First-principles data

r2SCAN+rVV10 with HSE06 band edges predicts that an Y-on-Ba antisite defect (YBa) in BaYCuTe3 (#63) (under the most favorable growth conditions for the defect) has a formation energy with Fermi level in mid gap of 0.94 eV.
r2SCAN+rVV10 with HSE06 band edges gives H at an interstitial site (H_i) in lithium hexachloroniobate (#148) (under the most favorable growth conditions for the defect) (remark: further charges may be stable; The perfect crystal gains by a distortion that a defect or a carrier set off in another calculation, so it is probably unstable at 0 K, and these numbers are for the undistorted form) a formation energy with Fermi level in mid gap of 0.06 eV.
r2SCAN with HSE06 band edges predicts that O-site N (NO) in magnesium diselenite (#60) (Wyckoff position 4c at (0, 0.43, 0.25), growth conditions giving the defect its lowest formation energy) has a formation energy with Fermi level in mid gap of 3.02 eV.
r2SCAN+rVV10 with HSE06 band edges gives S-site P (PS) in InSiS3 (#12) (4i site at (0.31, 0, 0.11), under the growth conditions most favorable for the defect) a formation energy with Fermi level in mid gap of 0.88 eV.
r2SCAN with HSE06 band edges predicts that an Ir vacancy (VIr) in Nb2Ir2GaSb (#122) (under the most favorable growth conditions for the defect) has a formation energy with Fermi level in mid gap of 2.52 eV.
r2SCAN with HSE06 band edges predicts that a S-on-Se antisite defect (SSe) in Cu2HgGeSe2S2 (#5) (under the most favorable growth conditions for the defect) has a formation energy with Fermi level in mid gap of 0.09 eV.
r2SCAN with HSE06 band edges gives Sc-site Zr (ZrSc) in AgScS2 (#164) (under the most favorable growth conditions for the defect) (remark: further charges may be stable) a formation energy with Fermi level in mid gap of 0.41 eV.
r2SCAN with HSE06 band edges predicts that O-site Cl (ClO) in InAlO3 (#194) (defect at 4f (1/3, 2/3, 0.09), optimal synthesis conditions for its formation) has a formation energy with Fermi level in mid gap of 2.10 eV.